DFT results

Calculations on hexagonal cesium cerium sulfide CsCeS2 in P63/mmc, no. 194 with r²SCAN+rVV10 shifted to the HSE06 gap yield an ordinary refractive index at 589 nm of 2.11 and an index of refraction for c-polarized light (589 nm) of 2.02.
With r²SCAN+rVV10, we obtain for hexagonal rubidium tantalum telluride RbTaTe3 in P63/mmc, no. 194 a first-neighbor distance r(Ta–Te) of 2.79 Å and a first-neighbor distance r(Rb–Te) of 3.88 Å.
With r²SCAN+rVV10, we obtain for monoclinic C12H18Au2CuN6 in P21, no. 4 a formation energy from the elements of 0.0 eV/atom.
With r2SCAN meta-GGA, we obtain for tetragonal vanadium sulfide V5S4 in I4/m, no. 87 a maximum sphere-projected spin moment of 1.36 Bohr magnetons.
With r²SCAN+rVV10, we obtain for triclinic CsIrHBr6 in P1, no. 1 an E_hull of 85 meV per atom, a cohesive energy (E_coh) of 2.82 eV/atom, a ρ_calc of 4.75 g/cm3 and a spin-orbit-corrected formation energy per atom of -0.654 eV/atom.
Calculations on Co5MnS8 in F-43m with r2SCAN meta-GGA yield an E_VBM − E_VBM(opposite spin) of 0.23 eV and a conduction band edge splitting ΔEc between spin channels of 0.27 eV.
Calculations on holes in orthorhombic dysprosium molybdenum boride DyMoB4 in Pbam, no. 55 with HSE06 hybrid DFT yield a Seebeck coefficient (1e+18 cm⁻³ doping, 600 K) of 184 μV/K, a Seebeck coefficient (1e+19 cm⁻³ doping, 600 K) of 415 μV/K, a Seebeck coefficient (1e+20 cm⁻³ doping, 600 K) of 237 μV/K and a Seebeck coefficient (1e+21 cm⁻³ doping, 600 K) of 65 μV/K.
With rSCAN, we obtain for monoclinic ordered Cd0.25Hg0.25Mg0.5S0.25Se0.75 in Cm, no. 8 (remark: doubtful: it includes the strain energy of another functional's geometry) a formation energy referenced to the P3m1 phases of Cd2Mg2SSe3 and Hg2Mg2SSe3 of 1.232 meV per atom.
With PBEsol+SOC, we obtain for cubic potassium uranium oxide KUO3 in Pm-3m, no. 221 a total magnetic moment per atom of 0.2 Bohr magnetons per atom.
With r2SCAN meta-GGA, we obtain for tetragonal La-Mg-Al compound LaMg8Al4 in I4/mmm, no. 139 a L* value of 90, a CIELAB red-green coordinate a* of 0.00, a CIELAB b* of 1 and a CIELAB chroma C* of 1.
With r2SCAN meta-GGA, we obtain for L12 LuAl3 in Pm-3m a L* value of 83, a CIELAB red-green coordinate a* of -2, a CIELAB b* of 0.00 and a CIELAB chroma C* of 2.
Calculations on double perovskite Sr2ScNbO6 in P21/c, no. 14 with r2SCAN meta-GGA yield a bulk elastic modulus of 162 GPa.
With HSE06 hybrid DFT, we obtain for orthorhombic Ti3CrCN in Amm2, no. 38 (++− spin pattern) an electronic DOS in a window of about ±0.4 eV centered on the Fermi energy of 0.311 states/eV per atom, an electron spin polarization in an energy window around EF of -9.57 % and a highest spin moment of any atom of 1.703 Bohr magnetons.
Calculations on Tl2C2O4 in P21/c with r2SCAN meta-GGA yield an elastic stiffness constant C11 of 22.7 GPa, an elastic stiffness constant C12 of 15.8 GPa, an elastic stiffness constant C13 of 15.0 GPa, an elastic stiffness constant C22 of 35.4 GPa, an elastic stiffness constant C23 of 13.6 GPa and an elastic stiffness constant C33 of 22.0 GPa.
Calculations on cubic Y-Ni-Ru compound Y2NiRu in Fm-3m, no. 225 with r2SCAN meta-GGA yield a bare intraband plasma frequency ħω_p of 4.12 eV, a lowest plasmon frequency of 10.93 eV, a localised surface plasmon Q factor (−ε1/ε2) for 633 nm light of 0.21, a solar absorptivity of the opaque material of 42 %, a visible transmittance T_vis at a film thickness of 10 nm of 36 % and an average interband contribution to Im(ε) in the 800–2500 nm range of 43.
With HSE06+D3, we obtain for orthorhombic Cl in Cmce, no. 64 (pressurized to 2 GPa) a lowest zone-center optical phonon frequency (negative if imaginary) of 47.73 1/cm.
With r2SCAN meta-GGA, we obtain for rhombohedral Sr-Sc-Ni compound SrSc2Ni9 in R-3m, no. 166 an elastic stiffness constant C11 of 223 GPa, an elastic stiffness constant C12 of 109 GPa, an elastic stiffness constant C13 of 92.0 GPa, an elastic stiffness constant C33 of 261 GPa, an elastic stiffness constant C44 of 59.7 GPa and an elastic stiffness constant C14 of 14.3 GPa.
With r2SCAN meta-GGA, we obtain for cubic Nd3Sb5O12 in I-43m, no. 217 a cv at 298 K of 0.330 J g⁻¹ K⁻¹.
Calculations on tetragonal Ta-Ti compound TaTi in P4/nmm, no. 129 (4/4 SL) with DFT-LDA yield a V/N of 17 Å³ per atom.
Calculations on cubic YSe (100) on top of hexagonal InN (10-10) with r²SCAN+rVV10 yield a smallest cross-interface atomic separation of 2.15 Å and a dipole potential step across the interface of -1.74 eV.
With HSE06 hybrid DFT, we obtain for Au7InGe2 in I4/mmm a calculated energy gap of 0.0 eV.
Calculations on monoclinic PtGe2Te2Se2 in C2/m, no. 12 with r²SCAN+rVV10 yield an elastic stiffness constant C46 of -10.4 GPa.
Calculations on monoclinic MgIn2Te2Se2 in C2, no. 5 with r²SCAN+rVV10 and r²SCAN yield an elastic stiffness constant C11 of 67.1 GPa, an elastic stiffness constant C12 of 26.4 GPa, an elastic stiffness constant C13 of 10.7 GPa, an elastic stiffness constant C22 of 40.6 GPa, an elastic stiffness constant C23 of 23.6 GPa and an elastic stiffness constant C33 of 44.6 GPa.
Calculations on C4H2CuN2O2 in C2/c with r²SCAN+rVV10 shifted to the HSE06 gap yield a static refractive index n(0) of 1.82, an electronic dielectric constant of 3.32, an index of refraction n for 589 nm light of 1.87, a birefringence Δn at long wavelengths of 0.265, a birefringence at 589 nm of 0.302 and a reciprocal dispersive power of 22.